[r²SCAN+rVV10] manganese ditelluride (R3̄m, rhombohedral): total magnetic moment per atom = 1.04 μB/atom
[r²SCAN] Ti₂Zn₃Si (Pbam, orthorhombic): total magnetic moment per atom = 0.00 μB/atom
[r²SCAN] CeScCdH₇ (C2/m, monoclinic) (remark: the magnetic order is undecided): total magnetic moment per atom = 0.08 μB/atom
[r²SCAN] Y2GaTe (Cmcm): total magnetic moment per atom = 0.05 μB/atom
[r²SCAN+U] AgCo(SO4)2 (C2/m): total magnetic moment per atom = 0.00 μB/atom
[r²SCAN] Co₂Rh₉Zn (P4/mmm, tetragonal): total magnetic moment per atom = 0.67 μB/atom
[r²SCAN+rVV10] K2UAs2Se6 (P-1): total magnetic moment per atom = 0.00 μB/atom
[r²SCAN] Y₂Ti₂Fe₁₅ (R3̄m, rhombohedral): total magnetic moment per atom = 1.76 μB/atom
[r²SCAN+rVV10] Ag2Ga2Te3S (C2): total magnetic moment per atom = 0.00 μB/atom
[MS-PBEl] Mn₂C (I4/mcm, tetragonal): total magnetic moment per atom = 0.71 μB/atom
[r²SCAN+rVV10] tungsten dioxide (P6̄m2, hexagonal): total magnetic moment per atom = 0.00 μB/atom
[r²SCAN] Th2Fe2In (Cmmm): total magnetic moment per atom = 0.00 μB/atom
[r²SCAN+U] TaVO₄ (Pmm2, orthorhombic) (remark: the magnetic order is undecided): total magnetic moment per atom = 0.06 μB/atom
[r²SCAN] ScNi2IrB (P4/mmm): total magnetic moment per atom = 0.00 μB/atom
[r²SCAN+U] CuCd2(PO4)2 (P21/c): total magnetic moment per atom = 0.00 μB/atom
[HSE06] LaCrSe3 (R-3): total magnetic moment per atom = 0.00 μB/atom